Simulation summary

According to r2SCAN, intermetallic Ti3Pt3Al2 [P63/mcm] has a magnetic moment of 0.00 μ_B/atom.
According to r2SCAN, AsGdOZn [P4/nmm] has a magnetic moment of 0.00 μ_B/atom.
According to r2SCAN+rVV10, Cs2F6GeXe [I4/mmm] has a magnetic moment of 0.00 μ_B/atom.
According to r2SCAN+rVV10, the lead bismuth mercury telluride Pb2Bi2HgTe5 [P-3m1] has a magnetic moment of 0.00 μ_B/atom.
According to r2SCAN+rVV10, the cesium magnesium bismuth hydride CsMg2BiH2 [P-3m1] has a magnetic moment of 0.00 μ_B/atom.
According to r2SCAN, B4BeC2N2 [P1] has a magnetic moment of 0.00 μ_B/atom.
According to r2SCAN, the sodium magnesium aluminum fluoride NaMgAlF6 [C2/m] has a magnetic moment of 0.00 μ_B/atom.
At the PBEsol level, Ti2O3S [C2] shows a magnetic moment of 0.00 μ_B/atom.
According to r2SCAN, the lutetium nickel silicide LuNiSi2 [Cmcm] has a magnetic moment of 0.00 μ_B/atom.
At the PBE level, lithium zinc phosphide (LiZnP) [F-43m] shows a magnetic moment of 0.00 μ_B/atom.
According to r2SCAN+rVV10, the beryllium aluminum fluoride BeAlF5 [C2/c] has a magnetic moment of 0.00 μ_B/atom.
At the r2SCAN+rVV10 level, intermetallic K2Pt3 [P-3m1] shows a magnetic moment of 0.00 μ_B/atom.